DFT results

Within VASP (PBE, initial state), a surface of NC-Si-Si-F dimer units is found to have a core-level shift (CLS) of N 1s of -0.89 eV and a right-atom Si 2p BE shift of 0.69 eV. Within Quantum ESPRESSO (PBE, equivalent core), the H2N-Si-Si(O)-Cl dimer structure is found to have a core-level shift (CLS) of N 1s of -0.18 eV, a Si 2p binding energy shift of the left atom of 0.49 eV and a right-atom Si 2p BE shift of 1.26 eV. the Si–NH–Si dimer with H2N on the left Si atom and H on the right was studied in Quantum ESPRESSO (PBE, equivalent core), where its core-level shift (CLS) of N 1s equals 0.14 eV and its Si 2p binding energy shift of the left atom equals 1.29 eV.